Calculated properties

r2SCAN meta-GGA gives NaAg3ZrSe4 (P-43m) a unit cell volume of 251.7 Å³ and a number of formula units Z of 1.
PET-OMat-S (machine-learned potential) predicts that simple cubic tin has a unit cell volume (1 atom) of 29.43 Å³.